Calculated properties

## Ca2CuZn2P3 in P6_3/mmc, #194
r2SCAN with spin–orbit coupling results
remark: The undoped crystal's own electrons and holes change the coefficient by 10 μV/K or more up to 10¹⁹ per cm³ at 600 K and up to 10¹⁹ at 900 K, and the second set's often at heavier doping and lower temperature too. Those values hang on the gap, and on giving electrons and holes the same relaxation time. r2SCAN usually makes a gap too narrow. HSE06 gives these bands a gap of 0.88 eV
S (undoped, 300 K): 123 μV K⁻¹
S (undoped, 600 K): 47 μV K⁻¹
S (undoped, 900 K): 28 μV K⁻¹

## ZrNiSi in Pnma, #62
HSE06 with spin–orbit coupling results
intrinsic Seebeck coefficient along the c axis at room temperature: -45 μV K⁻¹
intrinsic Seebeck coefficient along the c axis at 600 K: -78 μV K⁻¹
intrinsic Seebeck coefficient along the c axis at 900 K: -92 μV K⁻¹

## skutterudite RhP3
r2SCAN with spin–orbit coupling results
remark: The undoped crystal's own electrons and holes change the coefficient by 10 μV/K or more up to 10²⁰ per cm³ at 300 K, up to 10²⁰ at 600 K and up to 10²⁰ at 900 K, and the second set's often at heavier doping and lower temperature too. Those values, of which some even have their sign reversed, hang on the overlap, and on giving electrons and holes the same relaxation time. r2SCAN can close a real gap. HSE06 gives these bands no gap
S (undoped, 300 K): -25 μV K⁻¹
S (undoped, 600 K): -18 μV K⁻¹
S (undoped, 900 K): -13 μV K⁻¹

## Ag2AuPS4 in Fmm2
r2SCAN with spin–orbit coupling results
S (undoped, 900 K): -569 μV K⁻¹

## PbS3 in P2_1/m, #11
r2SCAN with spin–orbit coupling results
remark: The undoped crystal's own electrons and holes change the coefficient by 10 μV/K or more up to 10¹⁸ per cm³ at 600 K and up to 10¹⁹ at 900 K, and the second set's often at heavier doping and lower temperature too. Those values hang on the gap, and on giving electrons and holes the same relaxation time. r2SCAN usually makes a gap too narrow. HSE06 gives these bands a gap of 0.60 eV
thermopower S (undoped, best-conducting direction, 300 K): 45 μV K⁻¹
thermopower S (undoped, best-conducting direction, 600 K): 35 μV K⁻¹
thermopower S (undoped, best-conducting direction, 900 K): 31 μV K⁻¹
undoped Seebeck coefficient along the second-best conducting direction at room temperature: -207 μV K⁻¹
undoped Seebeck coefficient along the second-best conducting direction at 600 K: -134 μV K⁻¹
undoped Seebeck coefficient along the second-best conducting direction at 900 K: -98 μV K⁻¹

## covellite CuS in P6_3/mmc, #194
r2SCAN with spin–orbit coupling results
remark: The undoped crystal's own electrons and holes change the coefficient by 10 μV/K or more up to 10²¹ per cm³ at 300 K, up to 10²¹ at 600 K and up to 10²¹ at 900 K, and the second set's often at heavier doping and lower temperature too. Those values hang on the overlap, and on giving electrons and holes the same relaxation time. r2SCAN can close a real gap. HSE06 gives these bands no gap
Sa (undoped, 300 K): 8 μV K⁻¹
Sa (undoped, 600 K): 16 μV K⁻¹
Sa (undoped, 900 K): 24 μV K⁻¹
intrinsic Seebeck coefficient along the c axis at 600 K: 17 μV K⁻¹
intrinsic Seebeck coefficient along the c axis at 900 K: 28 μV K⁻¹

## Bi2Sn2Te5 in P-3m1, #164
r2SCAN with spin–orbit coupling results
remark: The undoped crystal's own electrons and holes change the coefficient by 10 μV/K or more up to 10¹⁹ per cm³ at 300 K, up to 10²⁰ at 600 K and up to 10²⁰ at 900 K, and the second set's often at heavier doping and lower temperature too. Those values hang on the overlap, and on giving electrons and holes the same relaxation time. r2SCAN can close a real gap. HSE06 gives these bands no gap
S (undoped, 300 K): 132 μV K⁻¹
S (undoped, 600 K): 115 μV K⁻¹
S (undoped, 900 K): 96 μV K⁻¹

## pyrite-type MgTe2
HSE06 with spin–orbit coupling results
S (undoped, 900 K): 435 μV K⁻¹